Crystal, Space group, Method, Result
Cs2LiPuAt6, Fm-3m, r2SCAN+rVV10, average QTAIM charge of Cs 0.85 e; average QTAIM charge of Li 0.90 e; average QTAIM charge of Pu 1.64 e; average QTAIM charge of At -0.70 e
Ir4Tm5Si10, "P4/mbm, No. 127", r²SCAN, average QTAIM charge of Tm 1.65 e; average QTAIM charge of Ir -2.17 e; average QTAIM charge of Si 0.05 e
TiHf12N7, "R-3, No. 148", r²SCAN, average QTAIM charge of Hf 1.02 e; average QTAIM charge of Ti 1.77 e; average QTAIM charge of N -2.00 e
FeVSi, "Amm2, No. 38", r²SCAN, average QTAIM charge of V 1.03 e; average QTAIM charge of Fe -0.24 e; average QTAIM charge of Si -0.79 e